With PBEsol+DMFT, we obtain for a neutral indium interstitial in Y$_3$Rh$_4$In$_7$ (P$\bar{1}$, no. 2) (supercell of 28 atoms) a largest long-lived d-shell local moment in the paramagnetic state of 0.061 μ_B and a largest instantaneous d-shell moment m$_{inst}$ of 1.158 μ_B. With PBEsol+DMFT, we obtain for TiNbV$_2$N$_4$ (P4/mmm, no. 123) a largest long-lived d-shell local moment in the paramagnetic state of 1.693 μ_B and a largest instantaneous d-shell moment m$_{inst}$ of 2.285 μ_B. Calculations on V$_2$Sn$_3$S$_{10}$ (C2/m, no. 12) (lattice parameters set to V$_2$Sn$_3$Se$_{10}$ values) with PBEsol+DMFT yield a largest long-lived d-shell local moment in the paramagnetic state of 0.534 μ_B and a largest instantaneous d-shell moment m$_{inst}$ of 1.815 μ_B. Calculations on CoZn (Pm$\bar{3}$m, no. 221) with PBEsol+DMFT yield a largest long-lived d-shell local moment in the paramagnetic state of 0.452 μ_B, a largest instantaneous d-shell moment m$_{inst}$ of 1.393 μ_B and a quasiparticle mass renormalisation of 1.855. Calculations on the (110) surface plane of FePd$_2$Au (P4/mmm, no. 123) (3.9 Å slab) with PBEsol+DMFT yield a largest long-lived d-shell local moment in the paramagnetic state of 3.005 μ_B and a largest instantaneous d-shell moment m$_{inst}$ of 3.098 μ_B. Calculations on ZrRuCo$_4$ (F$\bar{4}$3m, no. 216) with PBEsol+DMFT yield a largest long-lived d-shell local moment in the paramagnetic state of 0.617 μ_B, a largest instantaneous d-shell moment m$_{inst}$ of 1.576 μ_B and a quasiparticle mass renormalisation of 1.808. With PBEsol+DMFT, we obtain for Mn$_4$Pd$_3$Ni (I4/mmm, no. 139) (lattice parameters set to Mn$_4$Co$_3$Ni values) a largest long-lived d-shell local moment in the paramagnetic state of 3.487 μ_B and a largest instantaneous d-shell moment m$_{inst}$ of 3.639 μ_B. Calculations on Pt$_4$Ni$_4$Ga (I4/mmm, no. 139) with PBEsol+DMFT yield a largest long-lived d-shell local moment in the paramagnetic state of 0.298 μ_B, a largest instantaneous d-shell moment m$_{inst}$ of 1.048 μ_B and a quasiparticle mass renormalisation of 1.757. Calculations on NbMoAs$_4$ (P2/m, no. 10) (1/1 SL) with PBEsol+DMFT yield a largest long-lived d-shell local moment in the paramagnetic state of 0.136 μ_B, a largest instantaneous d-shell moment m$_{inst}$ of 1.753 μ_B and a quasiparticle mass renormalisation of 1.085. With PBEsol+DMFT, we obtain for a 2D form of TiSn$_2$S$_6$ (P$\bar{3}$1m, no. 162) (1L) a largest long-lived d-shell local moment in the paramagnetic state of 0.061 μ_B and a largest instantaneous d-shell moment m$_{inst}$ of 1.381 μ_B. With PBEsol+DMFT, we obtain for a sulfur-on-oxygen substitution in LiFeC$_2$O$_6$ (R$\bar{3}$, no. 148) (1 of 24 replaced) (remark: not the ground state) a largest long-lived d-shell local moment in the paramagnetic state of 4.744 μ_B and a largest instantaneous d-shell moment m$_{inst}$ of 4.768 μ_B. With PBEsol+DMFT, we obtain for WMo$_3$S$_4$Te$_4$ (P$\bar{6}$m2, no. 187) a largest long-lived d-shell local moment in the paramagnetic state of 0.065 μ_B, a largest instantaneous d-shell moment m$_{inst}$ of 1.761 μ_B and a quasiparticle mass renormalisation of 1.046. With PBEsol+DMFT, we obtain for SrCaCu$_2$O$_4$ (I4/mmm, no. 139) a largest long-lived d-shell local moment in the paramagnetic state of 0.206 μ_B, a largest instantaneous d-shell moment m$_{inst}$ of 0.778 μ_B and a quasiparticle mass renormalisation of 1.873. Calculations on Fe2Mn2Pd3 (R3m) with PBEsol+DMFT (remark: not the ground state) yield a largest long-lived d-shell local moment in the paramagnetic state of 3.571 μ_B and a largest instantaneous d-shell moment m$_{inst}$ of 3.730 μ_B. With PBEsol+DMFT, we obtain for a (101)-oriented film of TiHg (ca. 14 Å thick, outermost mercury exchanged for palladium) a largest long-lived d-shell local moment in the paramagnetic state of 0.839 μ_B, a largest instantaneous d-shell moment m$_{inst}$ of 1.861 μ_B and a quasiparticle mass renormalisation of 1.625. Calculations on Cd$_3$Y$_4$Fe$_2$ (P2/m, no. 10) with PBEsol+DMFT yield a largest long-lived d-shell local moment in the paramagnetic state of 1.279 μ_B, a largest instantaneous d-shell moment m$_{inst}$ of 2.089 μ_B and a quasiparticle mass renormalisation of 2.107. Calculations on SrCu$_3$Ge$_4$O$_{12}$ (Im$\bar{3}$, no. 204) (+2% isotropic strain within the (001) plane) with PBEsol+DMFT yield a largest long-lived d-shell local moment in the paramagnetic state of 0.903 μ_B and a largest instantaneous d-shell moment m$_{inst}$ of 0.960 μ_B. Calculations on CrTi$_2$NbN$_4$ (R3m, no. 160) (lattice parameters set to CrV$_2$NbN$_4$ values) with PBEsol+DMFT yield a largest long-lived d-shell local moment in the paramagnetic state of 2.254 μ_B and a largest instantaneous d-shell moment m$_{inst}$ of 2.656 μ_B. With PBEsol+DMFT, we obtain for TaFeAgO$_6$ (P312, no. 149) a largest long-lived d-shell local moment in the paramagnetic state of 2.862 μ_B and a largest instantaneous d-shell moment m$_{inst}$ of 3.140 μ_B. With PBEsol+DMFT, we obtain for TaV$_3$P$_2$ (I4mm, no. 107) a largest long-lived d-shell local moment in the paramagnetic state of 0.508 μ_B, a largest instantaneous d-shell moment m$_{inst}$ of 1.967 μ_B and a quasiparticle mass renormalisation of 1.296. Calculations on Mn2Fe3Sn3 (Pmmm) with PBEsol+DMFT yield a largest long-lived d-shell local moment in the paramagnetic state of 2.947 μ_B and a largest instantaneous d-shell moment m$_{inst}$ of 3.230 μ_B. Calculations on Mo$_2$Co$_3$Ag$_2$ (R3m, no. 160) with PBEsol+DMFT yield a largest long-lived d-shell local moment in the paramagnetic state of 1.634 μ_B and a largest instantaneous d-shell moment m$_{inst}$ of 1.879 μ_B. With PBEsol+DMFT, we obtain for NiCu5 (P-3m1) a largest long-lived d-shell local moment in the paramagnetic state of 0.198 μ_B, a largest instantaneous d-shell moment m$_{inst}$ of 0.996 μ_B and a quasiparticle mass renormalisation of 1.481. With PBEsol+DMFT, we obtain for an antimony-on-silicon substitution (site 2 of 3) in Fe$_{11}$Si$_5$ (Pm$\bar{3}$m, no. 221) (x_Sb = 5%) a largest long-lived d-shell local moment in the paramagnetic state of 2.387 μ_B and a largest instantaneous d-shell moment m$_{inst}$ of 2.633 μ_B.